DFT results

Calculations on the Sr 3d core level of BaSr3Ti4O12 (space group I4mm) (reference: strontium, in space group 225) with r2SCAN yield a binding energy with respect to the top of the valence band of 131.49 eV, a core-level shift (CLS) of -2.71 eV, an initial-state CLS of -4.25 eV and a screening contribution to ΔEB of 1.54 eV.

With r2SCAN+U, we obtain for Ni 2p3/2 core electrons in hexagonal SrNiO3 a binding energy with respect to the top of the valence band of 857.73 eV.